Calculated properties

C10H6N4O4 (space group Fmmm) by r2SCAN+D3(BJ) => unit cell volume (96 atoms) 903.2 Å³
Ba₂SrSnO (space group P4/mmm) by DFT (PBEsol) => unit cell volume 150.4 Å³, number of atoms in the cell 5
Hf₂RhNi (space group P4/mmm) by HSE06 hybrid DFT => unit cell volume (Z = 1) 66.30 Å³
potassium yttrium sulfate (KY(SO₄)₂) (space group R-3) by HSE06 hybrid DFT => unit cell volume (hexagonal axes, Z = 3) 560.5 Å³
HfZrPdPtSi₂ (space group Pmc2₁) by DFT (PBEsol) => unit cell volume 190.8 Å³, number of formula units Z 2
cubic strontium titanium oxide by DFT (PBEsol) => unit cell volume 59.13 Å³, number of formula units Z 1
Ca₇Ta₁₂SiO₃₈ (space group R3) by r2SCAN meta-GGA => unit cell volume (hexagonal axes) 2408 Å³, number of formula units Z 3, volume per atom 13.84 Å³
SrLa₂Co (space group R3m) by r2SCAN meta-GGA => unit cell volume (hexagonal axes) 441.1 Å³, number of formula units Z 3, volume per atom 36.76 Å³
Mg₂EuAs₂ (space group P-3m1) by HSE06 hybrid DFT => unit cell volume 123.2 Å³, number of formula units Z 1, volume per atom 24.64 Å³
CoFe₃(PO₄)₄ (space group Pm) by r2SCAN+U => unit cell volume (24 atoms) 273.4 Å³
AuCu₄In (space group P3m1) by PET-OMAD-S (machine-learned potential) => unit cell volume 86.18 Å³, number of formula units Z 1, volume per atom 14.36 Å³
Ba₇Ge₂S₆ (space group Imm2) by r2SCANh => unit cell volume 1993 Å³, number of formula units Z 4
UO2Cl (space group Cmcm) by DFT (PBEsol) => unit cell volume (Z = 4) 318.7 Å³, volume per atom 19.92 Å³
BeCdSn₂P₄ (space group I-4) by r2SCAN meta-GGA => unit cell volume 360.8 Å³, number of formula units Z 2
Ge₃TeSe₂ (space group P3m1) by r2SCAN+rVV10 => unit cell volume 145.6 Å³, number of atoms in the cell 6
YWN₂ (space group P-1) by r2SCAN meta-GGA => unit cell volume (16 atoms) 189.0 Å³
MnP-type platinum monogermanide (space group Pnma) by SevenNet-l3i5 (machine-learned potential) => unit cell volume (Z = 4) 135.5 Å³
Sr₆STeSe₄ (space group C2/m) by DFT (PBEsol) => unit cell volume (24 atoms) 725.4 Å³, volume per atom 30.22 Å³
NiBTe3 (space group P-1) by r2SCAN meta-GGA => unit cell volume (40 atoms) 953.2 Å³, volume per atom 23.83 Å³
Sr2Cr3As2O2 (space group I-4m2) by r2SCAN meta-GGA => unit cell volume 305.3 Å³, number of formula units Z 2
Li₅MoNAs₂ (space group P4/mmm) by MACE-MPA-0 (machine-learned potential) => unit cell volume 125.2 Å³, number of atoms in the cell 9, volume per atom 13.91 Å³
SbO₂H₅Cl₆ (space group C2/c) by r2SCAN+rVV10 => unit cell volume 960.4 Å³, number of atoms in the cell 56
CoCu (space group P-6m2) by MEAM (force field) => unit cell volume (Z = 1) 23.22 Å³
Ni₅Cu (space group P4/mmm) by DFT (PBEsol) => unit cell volume 63.12 Å³, number of atoms in the cell 6
Zr₃Mn₈Si (space group Cm) by r2SCAN meta-GGA => unit cell volume (24 atoms) 372.7 Å³, volume per atom 15.53 Å³
LaSc3As4S4 (space group Pm) by MACE-MPA-0 (machine-learned potential) => unit cell volume (12 atoms) 263.8 Å³, volume per atom 21.98 Å³
Cd₅S₂Se₃ (space group R3m) by r2SCAN meta-GGA => unit cell volume (hexagonal axes) 822.6 Å³, number of formula units Z 3
Y₄As₂Se₃ (space group Cc) by r2SCAN+rVV10 => unit cell volume 965.9 Å³, number of formula units Z 4
AgCd₂GaS₄ (space group Pmn2₁) by r2SCAN+rVV10 => unit cell volume (16 atoms) 370.1 Å³
Ba2RhTaO6 (space group Fm-3m) by DFT-LDA => unit cell volume (40 atoms) 510.2 Å³, volume per atom 12.75 Å³
Pd₃V₂S₈ (space group P-3m1) by r2SCAN+rVV10 => unit cell volume (Z = 1) 287.9 Å³
Ba₂AuP (space group P2₁/m) by r2SCAN meta-GGA => unit cell volume 306.5 Å³, number of atoms in the cell 8